First-principles data

Calculations on monoclinic Cs₂TcBr₂Cl₄ [C2/m, monoclinic] with r2SCAN+rVV10 yield a mean atomic spin moment of technetium including its induced spin density of 3 μB.
Calculations on monoclinic MgCrP₂O₇ [C2, monoclinic] with r2SCAN+U yield a mean atomic spin moment of chromium including its induced spin density of 4 μB.
With r2SCAN, we obtain for orthorhombic BiMnS₂Cl [Pnma, orthorhombic] a mean atomic spin moment of manganese including its induced spin density of 4.94 μB.
With r2SCAN+U, we obtain for monoclinic Ca₂NbVO₆ [P2₁/c, monoclinic] a mean atomic spin moment of vanadium including its induced spin density of 2 μB.
With r2SCAN+U, we obtain for monoclinic AgMn(SO₄)₂ [C2/m, monoclinic] a mean atomic spin moment of manganese including its induced spin density of 4 μB.
With r2SCAN+U, we obtain for rhombohedral Ra₃Mn₂O₈ [R3̄m, rhombohedral] a mean atomic spin moment of manganese including its induced spin density of 2 μB.
With r2SCAN, we obtain for orthorhombic TaCrSi [Pnma, orthorhombic] (remark: The state that began with all its spins parallel has moments of quite other sizes, and lies 126 meV per spin above this order in r2SCAN, which is far less than in the model. So its spins don't follow the model, and none of these values can be relied on) a mean atomic spin moment of chromium including its induced spin density of 2.14 μB.
Calculations on orthorhombic C₄H₄CuN₄O₆ [Pmna, orthorhombic] with r2SCAN+rVV10 yield a mean atomic spin moment of copper including its induced spin density of 1 μB.
Calculations on monoclinic CsCaMnBr₅ [C2/c, monoclinic] with r2SCAN+U+rVV10 yield a mean atomic spin moment of manganese including its induced spin density of 5 μB.
Calculations on monoclinic Tl₂PdF₈ [C2/m, monoclinic] with r2SCAN yield a mean atomic spin moment of palladium including its induced spin density of 2 μB.
With r2SCAN, we obtain for trigonal MgCdMnTe₃ [P3m1, trigonal] a mean atomic spin moment of manganese including its induced spin density of 4.91 μB.
With r2SCAN, we obtain for monoclinic Na₃Ni₂OsO₆ [C2/m, monoclinic] a mean atomic spin moment of nickel including its induced spin density of 1.89 μB and a mean atomic spin moment of osmium including its induced spin density of 2.78 μB.